Calculated properties

We ran HSE on CsAgO (101) (I4/mmm) (outermost layer half a plane of Cs, subsurface O, from the bulk band edges) and found that its CBM depth below vacuum is 0.7 eV.